1. Ra<sub>2</sub>Cu<sub>2</sub>Cm<sub>2</sub>Ti<sub>2</sub>O<sub>11</sub> [P4/mmm]: r²SCAN+U EFG V<sub>zz</sub> (Ra) 10.3 ×10²¹ V/m², EFG asymmetry parameter η at the Ra site 0.00, EFG V<sub>zz</sub> (Cu) -9.12 ×10²¹ V/m², EFG asymmetry parameter η at the Cu site 0.01, magnitude of e²qQ/h at the Cu site 48.5 MHz, highest zero-field quadrupole resonance frequency of the Cu nuclei 24.3 MHz
2. glassy Ta<sub>0.69</sub>Zr<sub>0.31</sub>O<sub>2.34</sub>: r²SCAN+rVV10 (remark: a learned potential made the glass) mass density (ρ) 7.03 g/cm3
3. In<sub>6</sub>Ni<sub>6</sub>Sr [Immm]: r2SCAN width of the hyperbolic region 0.00 eV, average imaginary part of the interband relative permittivity (800–2500 nm) 41
4. rhombohedral germanium monotelluride: r²SCAN+rVV10 and r²SCAN (remark: signs depend on the cell's orientation) d<sub>15</sub> 130 pC/N, d<sub>22</sub> -42.1 pC/N, d<sub>31</sub> -10.9 pC/N, d<sub>33</sub> 52.4 pC/N [experiment: GeTe (R3m): piezoelectric coefficient d33 4.4 pC/N (film, effective value from converse effect, local tip measurement, switching spectroscopy PFM)]
5. V<sub>2</sub>Ti<sub>3</sub>Si<sub>3</sub> [P6<sub>3</sub>/mcm]: r2SCAN g(E<sub>F</sub>) 0.44 per eV per atom
6. glassy O-In-Ga-Zn (14.3 at.% In, 14.3 at.% Ga and 14.3 at.% Zn, balance O), Os<sub>In</sub>, mean over sites: HSE06 (remark: this method failed its lab check; a learned potential made the glass) effective correlation energy U for charge state +2 1.18 eV, effective correlation energy U for charge state +1 1.02 eV, effective correlation energy U for charge state 0 0.64 eV
7. rhombohedral Sb2Se3 [R-3m], holes: r²SCAN with spin–orbit coupling (remark: The undoped crystal's own electrons and holes change the coefficient by 10 μV/K or more up to 10¹⁸ per cm³ at 300 K, up to 10¹⁹ at 600 K and up to 10²⁰ at 900 K, and the second set's often at heavier doping and lower temperature too. Those values hang on the gap, and on giving electrons and holes the same relaxation time. r2SCAN usually makes a gap too narrow. HSE06 gives these bands a gap of 0.19 eV) absolute Seebeck coefficient S(T = 300 K) at doping level N = 1e+18 cm⁻³ 192 μV/K, absolute Seebeck coefficient S(T = 300 K) at doping level N = 1e+19 cm⁻³ 132 μV/K, absolute Seebeck coefficient S(T = 300 K) at doping level N = 1e+20 cm⁻³ 135 μV/K
8. Zn3V2O8 [Cmce]: r2SCAN ⟨V<sub>Bader</sub>⟩(Zn) 8.5 Å³, ⟨V<sub>Bader</sub>⟩(V) 7.5 Å³, ⟨V<sub>Bader</sub>⟩(O) 12.9 Å³
9. W2Mo2CrC5 [Amm2], -4.5% biaxial strain in the (001) plane: PBEsol computed band gap 0.00 eV
10. InPtPdSc [F-43m]: r2SCAN λ<sub>dip</sub> (reflectance) 520 nm, reflectivity at the dip wavelength 32 %
11. Cu<sub>2</sub>AuCd<sub>3</sub>Mg<sub>2</sub> [C222]: SevenNet-l3i5 (machine-learned potential) min. optical phonon freq. at Γ (imag. as negative) 25.93 1/cm
12. AuCdTb<sub>11</sub>Ge<sub>8</sub>Si<sub>3</sub>O<sub>42</sub> [P-3m1], element: Ge: PBEsol, harmonic minimum PBEsol ω<sub>opt</sub> at Γ (< 0 if imaginary) 41 1/cm, ω<sub>max</sub>(Γ) (PBEsol, no NAC) 811 1/cm, PBEsol frequency of the softest cell-doubling mode (negative values denote imaginary modes) 35 1/cm, largest imaginary phonon frequency from PBEsol (shown as negative, 0 if none) 0 1/cm, upper edge of the PBEsol phonon spectrum 827 1/cm, mean vibrational frequency calculated with the PBEsol functional 377 1/cm
13. BiY<sub>3</sub>O<sub>7</sub> [P-1]: r2SCAN magnetic moment 0.00 Bohr magnetons per atom
14. AlGaCo [Pnma]: r2SCAN calculated density 5.87 g/cm3, signed distance to the hull of all other phases (positive above) 95 meV per atom, atomization energy per atom 3.98 eV per atom, N(E<sub>F</sub>) 0.44 per eV per atom
15. junction between YInO<sub>3</sub> and PbHfO<sub>3</sub> on NdScO<sub>3</sub>(001): a dielectric-dependent hybrid with spin–orbit coupling (remark: this method failed a lab check: barrier for electrons) conduction band discontinuity ΔE<sub>c</sub> (positive if higher in PbHfO<sub>3</sub>) -1.175 eV
16. MoWS<sub>4</sub> [Amm2], Pm<sub>W</sub>: r²SCAN+rVV10 with HSE06 band edges (remark: further charges may be stable; 4f levels left out) (-/0) charge transition level above the VBM 0.10 eV, (-/0) charge transition level below the CBM 1.43 eV
17. SrHOI [P63mc]: SevenNet-0 (machine-learned potential) min. optical phonon freq. at Γ (imag. as negative) 28.00 1/cm
18. Hf5Mn4Co [P4/mmm]: r2SCAN (remark: metallic, and in good metals electrons carry most of the heat) B/G ratio 2.08, longitudinal sound velocity 4.16 km/s, shear wave velocity 2.25 km/s, Debye velocity 2.51 km/s, Debye temperature 293 K, amorphous limit of the lattice thermal conductivity 0.74 W/m-K
19. AgCu<sub>3</sub>Ca<sub>2</sub>P<sub>4</sub> [P-4m2]: r2SCAN copper 3d occupation number per atom 9.7, band center ε_3d − E<sub>F</sub> of occupied Cu states -3.47 eV, silver 4d occupation number per atom 9.8, band center ε_4d − E<sub>F</sub> of occupied Ag states -5.30 eV, phosphorus 3p occupation number per atom 4.2, band center ε_3p − E<sub>F</sub> of occupied P states -3.67 eV
20. Sn<sub>2</sub>Ti<sub>4</sub>CP [P-3m1]: r2SCAN DOS(E<sub>F</sub>) (with SOC) 0.53 per eV per atom
21. Ni<sub>5</sub>LaP<sub>2</sub> [Immm]: r2SCAN worst-axis ρ<sub>0λ</sub> 20.4 ×10⁻¹⁶ Ω m²
22. β-nickel(II) oxalate, Pt<sub>Ni</sub>, 1 in 4: r²SCAN+rVV10 (remark: not the ground state) computed largest spacing between adjacent energy levels near the Fermi level 0.745 eV, computed electronic gap between occupied and empty levels 0.745 eV
23. SrCr(PO4)2 [C2/m]: r²SCAN+U magnetic moment 0.17 Bohr magnetons per atom
24. Gd<sub>2</sub>NBr<sub>3</sub> [P-1], at 600 K: r²SCAN+rVV10 frequency at 50% cumulative lattice thermal conductivity 26 1/cm, frequency at 90% cumulative lattice thermal conductivity 471 1/cm
25. magnesium pyrosulfate (MgS<sub>2</sub>O<sub>7</sub>) [P-1]: r2SCAN phonon contribution to the Helmholtz free energy (T = 50 K) 100 meV per atom, phonon contribution to the Helmholtz free energy (T = 100 K) 99 meV per atom, phonon contribution to the Helmholtz free energy (T = 200 K) 91 meV per atom, phonon contribution to the Helmholtz free energy (T = 298 K) 77 meV per atom, phonon contribution to the Helmholtz free energy (T = 600 K) 5 meV per atom, phonon contribution to the Helmholtz free energy (T = 1000 K) -140 meV per atom
26. stannite copper zinc tin sulfide, Al<sub>Zn</sub>: HSE06 (0/+) charge transition level above the VBM 1.14 eV, (0/+) charge transition level below the CBM 0.02 eV
27. ZnInAsTe [R3m]: HSEsol computed direct band gap 0.97 eV, computed electronic band gap E<sub>g</sub> with SOC included 0.76 eV, calculated density 5.71 g/cm3, signed distance to the hull of all other phases (positive above) 14 meV per atom
28. Mo<sub>5</sub>W<sub>4</sub>Nb [P4/mmm]: r2SCAN L* 79, CIE 1976 a* coordinate 2, b* 0.00, chroma in the CIE L*a*b* colour space 2
29. LaInSn6 [P4/mmm]: r2SCAN lanthanum 5d density of states at the Fermi energy per eV per lanthanum atom 0.43, lanthanum 4f density of states at the Fermi energy per eV per lanthanum atom 0.12, indium 5s density of states at the Fermi energy per eV per indium atom 0.25, indium 5p density of states at the Fermi energy per eV per indium atom 0.11, tin 5s density of states at the Fermi energy per eV per tin atom 0.046, tin 5p density of states at the Fermi energy per eV per tin atom 0.28
30. sodium octafluorotantalate (Na<sub>3</sub>TaF<sub>8</sub>) [C2/c], at 6 GPa: HSE03 computed minimum vertical band gap 6.949 eV
31. AuY<sub>2</sub> [Pnma]: r2SCAN plasma frequency along the a axis 2.5 eV, b-axis plasma energy 2.5 eV, ω<sub>p</sub> (E ∥ c) 2.1 eV
32. Mn<sub>0.062</sub>Mg<sub>0.938</sub>Te [P6<sub>3</sub>mc], random substitutional alloy: r²SCAN+rVV10 average magnesium–tellurium nearest-neighbour (NN) separation 2.79 angstrom, average manganese–tellurium nearest-neighbour (NN) separation 2.74 angstrom